Simulation summary

| compound | space group | system | functional | remark | volume [A^3/atom] |
|---|---|---|---|---|---|
| TiAg3 | P63/mmc, #194 | -1% biaxial strain in the (0001) plane | HSE06 | doubtful | 17.5 |